CaTiF6 in #225, +2% strain along [110], no Poisson relaxation / HSE06+BSE / Eb (lowest direct exciton) 3.787 eV / energy of the first bright exciton 4.437 eV / refractive index at λ = 589 nm from the Bethe–Salpeter equation 1.561
scheelite SrWO4, +4.5% [001]/[100] shear strain / G0W0+BSE / Eb (lowest direct exciton) 1.799 eV / energy of the first bright exciton 5.648 eV / refractive index at λ = 589 nm from the Bethe–Salpeter equation 1.874 [measured: unstrained SrWO4 (I41/a): refractive index 1.8719 (at 589 nm, along c)]
AgTaCl6 in #148, (0001) biaxial strain, ε∥ = +1.5%, ε⊥ = 0 / HSE06+BSE / Eb (lowest direct exciton) 0.932 eV / energy of the first bright exciton 2.719 eV
ilmenite-type ZnTiO3 in R-3, +3% biaxial strain in the (0001) plane / HSE06+BSE / Eb (lowest direct exciton) 0.452 eV / energy of the first bright exciton 4.296 eV / refractive index at λ = 589 nm from the Bethe–Salpeter equation 2.428
SrMgO4 in #5, biaxially strained by +1.5% in the (100) plane / HSE06+BSE / Eb (lowest direct exciton) 2.246 eV / energy of the first bright exciton 4.615 eV / absorption edge at α = 10 μm⁻¹ 4.569 eV / reflectance (589 nm) 8.983 % / real refractive index (589 nm) 1.856
CdAlF5 in #71 / HSE06+BSE / Eb (lowest direct exciton) 1.836 eV / energy of the first bright exciton 5.739 eV / absorption edge at α = 10 μm⁻¹ 5.601 eV / reflectance (589 nm) 3.443 % / real refractive index (589 nm) 1.456
ThZrTiO6 in #8, -1.6% strain applied along the [100] axis / HSE06+BSE (remark: doubtful) / Eb (lowest direct exciton) 0.849 eV / energy of the first bright exciton 4.270 eV / refractive index at λ = 589 nm from the Bethe–Salpeter equation 2.216
C4H11NO2S in Pmn21, +2.25% shear strain between [100] and [001] / G0W0+BSE / Eb (lowest direct exciton) 1.670 eV / energy of the first bright exciton 8.002 eV / refractive index at λ = 589 nm from the Bethe–Salpeter equation 1.603